## Li2CeMnCl8 (P2/m)
r²SCAN+U+rVV10 shifted to the HSE06 gap results
calculated absorption threshold measured from the band-gap energy: 0.14 eV
direct absorption onset at α = 10 μm⁻¹: 1.73 eV
direct absorption coefficient at 589 nm: 1.2 per μm
ideal PCE at 0.5 μm absorber thickness (direct transitions only): 22.9 %

## MgLa2ZrO6 (R-3), +1% equibiaxial strain in (0001)
HSE06+BSE results
remark: doubtful
lowest direct exciton binding energy: 0.676 eV
energy of the first bright exciton: 5.350 eV

## La3Au2Al4 (C2/m)
DFT-r2SCAN results
unscreened Drude plasma energy: 3.00 eV
minimum unscreened plasma energy over polarizations: 2.06 eV
energy of the lowest plasmon mode: 12.28 eV
quasi-static Q_LSPR (−ε_1/ε_2) at 633 nm: 0.13
solar-weighted absorptance of an optically thick sample: 42 %
T_vis of a 10 nm film: 28 %

## MgAg2Au8 (C2/m)
DFT-r2SCAN results
lightness in the CIE L*a*b* color space: 91
a* value: -3
b* coordinate in CIELAB colour space: 31
chroma C*: 32

## Pb7S2Se2Te3 (C2/m)
DFT-r2SCAN results
cell parameter a: 7.682 Å
cell parameter along the b axis: 4.435 Å
lattice parameter c: 25.44 Å

## TbMnO3 (Pnma)
r²SCAN+U results
electron occupation of the 5d subshell per terbium atom: 1.2
band center ε_5d − E_VBM of occupied Tb states: -4.35 eV
electron occupation of the 3d subshell per manganese atom: 4.9
band center ε_3d − E_VBM of occupied Mn states: -4.24 eV
electron occupation of the 2p subshell per oxygen atom: 5.0
band center ε_2p − E_VBM of occupied O states: -3.81 eV

## MgCoIn2 (Cmcm)
DFT-r2SCAN results
absolute value of eQV_zz/h at the cobalt nucleus: 28.5 MHz
frequency of the uppermost Co NQR line: 5.78 MHz
V_zz(In): -9.84 ×10²¹ V/m²
In quadrupolar asymmetry parameter η_Q: 0.74
absolute value of eQV_zz/h at the indium nucleus: 184 MHz
frequency of the uppermost In NQR line: 29.2 MHz

## La2NiRhO6 (P21/c)
r²SCAN+U results
m_e* along b: 8.1 mₑ
m_e* (2° from [001]): 14 mₑ